DFT results

crystal; space group; system; method; remark; result
Al2 S3 Te2; C2/m; fixed Ga2Te2S3 cell; optB86b-vdW; doubtful; hole mass (harmonic mean over directions) 0.229 m_e
Be2 Cd1 Se2 Te1; Cmc2_1; -; r2SCAN-L; -; hole mass (harmonic mean over directions) 0.357 m_e
BeCd2ZnS4; R3m; -; DFT (LDA); -; hole mass (harmonic mean over directions) 0.404 m_e
As1 B4 P2 Sb1; Pmm2; -; DFT-PBEsol; -; "hole mass (harmonic mean over directions) 0.264 m_e; shear modulus (Hill average) 126.1 GPa; Young's modulus (Hill average) 292.2 GPa; Poisson's ratio (Hill average) 0.158; Vickers hardness (empirical estimate) 19.05 GPa"
PbAg2GeS3Se; P21; -; DFT-PBEsol; -; hole mass (harmonic mean over directions) 0.355 m_e
C14H8Se2; P2_1/c; -; TASK; -; hole mass (harmonic mean over directions) 3.367 m_e
Al3 Cu1 P2 S2; P-4m2; -; DFT (r2SCAN); -; "hole mass (harmonic mean over directions) 0.816 m_e; shear modulus (Hill average) 43.44 GPa; Young's modulus (Hill average) 112.1 GPa; elastic constant C11 163.3 GPa; elastic constant C12 39.03 GPa"
Cr1 I6 Li1 Rb2; P-3m1; -; TASK; -; "hole mass (harmonic mean over directions) 1.125 m_e; largest spin moment on one atom 3.530 μB"
Cd3 S2 Te2 Zn1; Cm; -; DFT (r2SCAN); doubtful; hole mass (harmonic mean over directions) 0.269 m_e
Ba1 Bi1 O6 P1; P312; -; PBEsol+D3(BJ); doubtful; hole mass (harmonic mean over directions) 4.489 m_e
Br1 Ga1 I1; C2/m; -; rVV10; -; "hole mass (harmonic mean over directions) 0.707 m_e; shear modulus (Hill average) 6.76 GPa; Young's modulus (Hill average) 17.48 GPa; highest zone-centre vibration of the computed cell 275.5 cm⁻¹; Poisson's ratio (Hill average) 0.292"
monoclinic benzene (C6H6); P2_1/c; -; DFT (LDA); doubtful; hole mass (harmonic mean over directions) 2.164 m_e
CaB2F8; P-3m1; -0.8% biaxial strain in the (0001) plane; r2SCAN+rVV10; doubtful; hole mass (harmonic mean over directions) 6.825 m_e
O8 S2 Sr1 Zn1; P-3; -; TASK; doubtful; hole mass (harmonic mean over directions) 2.055 m_e
Al2 S1 Te2; Imm2; -; DFT (LDA); -; hole mass (harmonic mean over directions) 0.467 m_e
Zn2GaPN4; I-4; -; r2SCAN+rVV10; -; hole mass (harmonic mean over directions) 0.996 m_e